DFT results

formula	symmetry	theory	result
HfNbCoGe2	C2/m	PBEsol	unit cell volume (Z = 4) 307.5 Å³; volume per atom 15.38 Å³
Li3VO4 (lithium orthovanadate)	C2/m	HSE06	unit cell volume (16 atoms) 131.4 Å³
ordered Sn0.5Si0.5	I-4m2	GFN1-xTB (tight binding)	unit cell volume (4 atoms) 75.64 Å³
NbRu2Zn	Fm-3m	PBEsol	unit cell volume 228.4 Å³; number of formula units Z 4
Ni2PtCu4Al3	P3m1	MACE-MPA-0 (machine-learned potential)	unit cell volume 142.8 Å³; number of atoms in the cell 10; volume per atom 14.28 Å³
ZrIBr	P21/m	r²SCAN+rVV10	unit cell volume 349.1 Å³; number of atoms in the cell 12; volume per atom 29.09 Å³
KTi2F7	C2	r²SCAN+U	unit cell volume 324.8 Å³; number of formula units Z 2
Cs2MgTe2	Ibam	r²SCAN+rVV10	unit cell volume (Z = 4) 884.2 Å³
Bi4O3S3	C2	r²SCAN+D3(BJ)-ATM	unit cell volume 433.8 Å³; number of atoms in the cell 20
cubic double perovskite Ba2ScTaO6	-	r²SCAN+rVV10	unit cell volume 553.7 Å³; number of formula units Z 4
FeB (iron monoboride)	P-6m2	r²SCAN	unit cell volume 16.04 Å³; number of atoms in the cell 2
ZnCo2In	P4/mmm	HSE06	unit cell volume (Z = 1) 52.51 Å³
Ba3CaBiTe2Br	Immm	PBEsol	unit cell volume (Z = 2) 625.7 Å³; volume per atom 39.11 Å³
HfTi3O8	Immm	r²SCAN	unit cell volume 262.5 Å³; number of formula units Z 2
Hf3CoCu2Al3	P-62m	r²SCAN	unit cell volume 142.0 Å³; number of atoms in the cell 9
A15 Ta3Si	-	PBEsol	unit cell volume (8 atoms) 130.4 Å³